Computed values

According to PBEsol, HfV3Al2C2 in P3m1 has a V/N of 13 A^3/atom.
At the r2SCAN level, Li$_2$MgTl in Fm$\bar{3}$m shows a second-order elastic constant C$_{11}$ of 39.5 GPa, a second-order elastic constant C$_{12}$ of 25.8 GPa and a second-order elastic constant C$_{44}$ of 40.7 GPa.
At the r2SCAN level, CaPt2Al2 in I4/mmm shows a D$_{calc}$ of 8.63 g/cc, an energy relative to competing phases of 148 meV/atom, an atomization energy per atom of 5.09 eV/atom and a DOS at the Fermi level of 0.38 per eV per atom.
At the HSE06 level, NaSrBP2O8 in Cc shows a theoretical band-gap energy of 7.1 eV.